r2SCAN+D3(BJ) gives C6H2B2Cl2Se4 (P-1) a conventional cell volume of 305.8 Å³, a number of formula units Z of 1 and a volume per atom of 19.11 Å³.
r2SCAN gives Hf2TaMn3 (R-3m) a conventional cell volume (hexagonal axes, Z = 3) of 290.0 Å³ and a volume per atom of 16.11 Å³.
PBE predicts that In4Ga2P3As3 (Cm) has a conventional cell volume of 624.6 Å³ and a number of atoms in the cell of 24.
MACE-MPA-0 (machine-learned potential) predicts that Be3HgZn2Te6 (Cm) has a conventional cell volume of 655.8 Å³ and a number of atoms in the cell of 24.
PET-MAD-S 1.6 (machine-learned potential) predicts that Hg3ZnS2Te2 (Pmm2) has a conventional cell volume of 230.0 Å³ and a number of formula units Z of 1.
r2SCAN+rVV10 gives GaNbF8 (Cmmm) a conventional cell volume (Z = 2) of 242.2 Å³.
r2SCAN gives Ba2IrPtSe6 (Fm-3m) a conventional cell volume (40 atoms) of 1029 Å³ and a volume per atom of 25.74 Å³.
r2SCAN+rVV10 gives Pt2H (Cmm2) a conventional cell volume of 70.08 Å³ and a number of atoms in the cell of 6.
r2SCAN gives half-Heusler ScPdSb a conventional cell volume (12 atoms) of 255.1 Å³.
r2SCAN gives PbCd2Se3 (C2/c) a conventional cell volume of 601.5 Å³ and a number of formula units Z of 4.
PW91 predicts that Cd2ZnTe3 (I-4m2) has a conventional cell volume (12 atoms) of 414.7 Å³.
MACE-MPA-0 (machine-learned potential) gives Nb2Ni (Fmmm) a conventional cell volume (Z = 4) of 188.8 Å³.
PBE predicts that WVO4 (P-42_1m) has a conventional cell volume of 127.5 Å³, a number of atoms in the cell of 12 and a volume per atom of 10.63 Å³.
r2SCAN+rVV10 predicts that HgIn2Se3 (R3m) has a conventional cell volume (hexagonal axes, 18 atoms) of 531.5 Å³ and a volume per atom of 29.53 Å³.
r2SCAN+rVV10 predicts that RbTlBr2 (Amm2) has a conventional cell volume (8 atoms) of 277.8 Å³.
SG4 predicts that LaHfIr2 (P4/mmm) has a conventional cell volume (Z = 1) of 76.95 Å³.